DFT results

crystal & space group & theory & max. phonon frequency [cm^-1] & highest long-wavelength LO phonon frequency ωLO [cm^-1] & phonon band centre [cm^-1] & Debye temperature from the first moment of the phonon density of states [K] & largest gap in the phonon spectrum [cm^-1] & E_ZPE [meV per atom] \\
\hline
Cr2 Na2 O7 & #2 & DFT-r2SCAN & 1050 & 1047 & 383 & 734 & 223 & 71.2 \\